Simulation summary

[r2SCAN+U] triclinic Fe2VO5 (space group P-1): computed least direct gap = 1.12 eV
[HSE06] OsTe2 (space group Pnnm): computed least direct gap = 1.58 eV